## VCr3Al (Cm)
r2SCAN results
largest sphere-integrated spin magnetisation: 2.43 μ_B

## ZnIrNbO6 (P4_2nm)
r2SCAN results
largest sphere-integrated spin magnetisation: 0.73 μ_B
energy of the most stable non-altermagnetic spin configuration with respect to the most stable altermagnetic one: -31 meV per magnetic atom

## NaSr3FeO6 (R-3c)
r2SCAN+U results
largest sphere-integrated spin magnetisation: 2.80 μ_B
mean spin-splitting energy over the uppermost 1 eV of the occupied bands: 0.013 eV
splitting between spin-up and spin-down bands averaged over the bottom 1 eV of empty states: 0.004 eV
energy of the most stable non-altermagnetic spin configuration with respect to the most stable altermagnetic one: 2.0 meV per magnetic atom

## SrRh2Sb2 (P4/nmm)
r2SCAN results
largest sphere-integrated spin magnetisation: 0.31 μ_B

## Mn2Rh5SiB2 (P4/mbm)
r2SCAN results
largest sphere-integrated spin magnetisation: 4.08 μ_B
energy of the most stable non-altermagnetic spin configuration with respect to the most stable altermagnetic one: -75 meV per magnetic atom

## Sr2PuO5 (C2/c)
r2SCAN+U results
largest sphere-integrated spin magnetisation: 2.00 μ_B
energy of the most stable non-altermagnetic spin configuration with respect to the most stable altermagnetic one: -9.7 meV per magnetic atom

## GdMgAg (P-62m)
r2SCAN results
largest sphere-integrated spin magnetisation: 7.33 μ_B

## CsRb2AgF6 (P2_1/c)
r2SCAN results
largest sphere-integrated spin magnetisation: 0.96 μ_B
energy of the most stable non-altermagnetic spin configuration with respect to the most stable altermagnetic one: -1.8 meV per magnetic atom

## FeIrBr6 (P-31c)
r2SCAN+U+rVV10 results
largest sphere-integrated spin magnetisation: 3.98 μ_B

## AgPb2PuO6 (R3)
r2SCAN+U results
largest sphere-integrated spin magnetisation: 1.40 μ_B

## ZrCoIrGa (F-43m)
r2SCAN results
largest sphere-integrated spin magnetisation: 1.52 μ_B

## Cu3SbF12 (Im-3m)
r2SCAN results
largest sphere-integrated spin magnetisation: 0.87 μ_B